Calculated properties

ScMg₆Zn₆ (Immm, #71) by r²SCAN → imaginary part of the dielectric constant due to interband transitions at 0.5 eV 98, imaginary part of the dielectric constant due to interband transitions at 0.75 eV 76, imaginary part of the dielectric constant due to interband transitions at 1 eV 52, imaginary part of the dielectric constant due to interband transitions at 1.25 eV 51, imaginary part of the dielectric constant due to interband transitions at 1.5 eV 48, imaginary part of the dielectric constant due to interband transitions at 2 eV 31
2H-MoSe2 (P63/mmc), Br on Se's site, in the growth that favours it most by r²SCAN+rVV10 with HSE06 band edges (remark: The perfect crystal gains by a distortion that a defect or a carrier set off in another calculation, so it is probably unstable at 0 K, and these numbers are for the undistorted form) → energy of defect formation with the Fermi level at the gap centre 1.21 eV
Na2YbMoO4(PO4) (Ibca) by r²SCAN → magnitude of ms(Yb) with SOC 0.88 μB, total ms (with SOC) 0.92 μB per formula unit
barium borophosphate (BaBPO₅) (P3₂21, #154), point defect V_B by r²SCAN with HSE06 band edges → zero-phonon energy for electron capture at a centre of charge -2 4.41 eV, structural relaxation energy after a defect of charge -2 captures an electron 1.34 eV, mean phonon energy Eph for capture of an electron by the -2 charge state 96 meV, classical energy barrier to non-radiative electron capture by the defect in charge state -2 1.77 eV, emission peak energy for radiative electron capture in charge state -2 3.08 eV, free-to-bound emission linewidth at room temperature (electron capture in charge state -2) 0.86 eV
NaCaClBr2 (Cmcm) by PBE0 → theoretical VBM–CBM gap 6.25 eV
RuSi₃B₄C₃ (P3m1, #156) by r²SCAN → volume per atom 9.7 Å^3/atom
Ag₂HgSnSeS₃ (Cm, #8) by r²SCAN+SOC (remark: The undoped crystal's own electrons and holes change the coefficient by 10 μV/K or more up to 10¹⁸ per cm³ at 300 K, up to 10¹⁹ at 600 K and up to 10²⁰ at 900 K, and the second set's often at heavier doping and lower temperature too. Those values, of which some even have their sign reversed, hang on the gap, and on giving electrons and holes the same relaxation time. r2SCAN usually makes a gap too narrow. HSE06 gives these bands a gap of 0.83 eV) → undoped Seebeck coefficient along the best-conducting direction at room temperature -172 μV/K, undoped Seebeck coefficient along the best-conducting direction at 600 K -80 μV/K, undoped Seebeck coefficient along the best-conducting direction at 900 K -48 μV/K, intrinsic Seebeck coefficient along the second most conductive axis at room temperature -372 μV/K, intrinsic Seebeck coefficient along the second most conductive axis at 600 K -193 μV/K, intrinsic Seebeck coefficient along the second most conductive axis at 900 K -140 μV/K
Ba₂CaO₃ (Fddd, #70) by the RPA on the rivals' mixture (on r²SCAN's orbitals) → RPA energy relative to competing phases 80 meV/atom
γ-manganese tetraphosphide by r²SCAN → largest linear electro-optic coefficient 2.05 pm/V, (n³r)_max 152 pm/V, highest n³r normalized by the relative permittivity in the field direction 6.52 pm/V
C₂₀H₁₆Br₂ (P1̄, #2), at 3 GPa by LDA → CBM effective mass 1.40 mₑ
SmCoC₂ (Cc, #9) by r²SCAN → mean net atomic charge of Sm from Bader analysis 1.74 e, mean net atomic charge of Co from Bader analysis 0.15 e, mean net atomic charge of C from Bader analysis -0.95 e
C₁₀H₁₂AgF₃N₂O₂ (P1̄, #2) by r²SCAN+rVV10 shifted to the HSE06 gap → refractive index n (λ → ∞) 1.69, electronic part of the relative permittivity (εel) 2.85, n(589 nm) 1.72, long-wavelength birefringence 0.093, optical birefringence at 589 nm 0.105, Abbe number 27